DFT results

| crystal | symmetry | method | result |
|---|---|---|---|
| Ca$_{3}$MgZn$_{4}$ | P4/mmm, tetragonal | r²SCAN | unit cell volume (8 atoms) 180.6 Å³ |
| V$_{5}$Si$_{6}$As$_{4}$ | Cmm2, orthorhombic | r²SCAN | unit cell volume (60 atoms) 846.0 Å³ |
| Al | R-3m | GGA-PBEsol | unit cell volume (hexagonal axes, 36 atoms) 836.8 Å³; volume per atom 23.24 Å³ |
| SmBiPo | P4/nmm, tetragonal | r²SCAN+rVV10 | unit cell volume 190.3 Å³; number of formula units Z 2 |
| SrCa$_{2}$Ga | P4/mmm, tetragonal | PET-OMat-S (machine-learned potential) | unit cell volume (4 atoms) 143.5 Å³ |
| La2Co3AuSi4 | P-4m2 | DFT-LDA | unit cell volume (Z = 1) 160.4 Å³ |
| Zr48CrSi15 | P1 | r²SCAN | unit cell volume 1327 Å³; number of atoms in the cell 64 |
| RuH$_{3}$ | Pm$\bar{3}$m, cubic | r²SCAN | unit cell volume 22.04 Å³; number of formula units Z 1 |